Calculations on K$_{2}$MnO$_{3}$ [Cmcm] with r2SCAN+U yield a volume of the conventional unit cell (Z = 4) of 401.0 Å³.
With MACE-MPA-0 (machine-learned potential), we obtain for La2Pt3Zn3 [Amm2] a unit cell volume of 331.1 Å³ and a number of formula units Z of 2.
With r²SCAN, we obtain for Ra$_{3}$Y$_{4}$O$_{9}$ [R32] a cell volume V (hexagonal axes) of 841.0 Å³ and a number of atoms in the cell of 48.
Calculations on La$_{4}$ZrSc$_{3}$Bi$_{2}$Sb$_{2}$ [C2] with HSE06 yield a unit cell volume of 698.1 Å³ and a number of formula units Z of 2.